DFT results

We ran r2SCAN+rVV10 on trigonal KCdAsCl₆ in No. 149 and found that its mean Bader basin volume (K) is 21.6 Å³, its mean Bader basin volume (Cd) is 15.8 Å³, its mean Bader basin volume (As) is 14.1 Å³ and its mean Bader basin volume (Cl) is 32.8 Å³.